Q: What does DFT-PBEsol give for iron disilicide (P4/mmm) (remark: without LO-TO splitting)?
A: The highest phonon wavenumber at q = 0 (without LO–TO splitting) is 554 1/cm.

Task: estimate the DFT (r2SCAN) result for In3Ga2F9 (R-3c) (remark: has imaginary modes; without LO-TO splitting).
Answer: highest phonon wavenumber at q = 0 (without LO–TO splitting) 552 1/cm

Task: estimate the hybrid DFT (HSE06) result for NiAu$_2$CuSn$_2$ (Immm) (+2.25% uniaxial strain along [001]) (remark: without LO-TO splitting).
Answer: highest phonon wavenumber at q = 0 (without LO–TO splitting) 182 1/cm

Q: What does DFT-PBEsol give for LaMoN$_3$ (Pmc2$_1$) (-1.6% uniaxial strain along [010]) (remark: without LO-TO splitting)?
A: The highest phonon wavenumber at q = 0 (without LO–TO splitting) is 924 1/cm.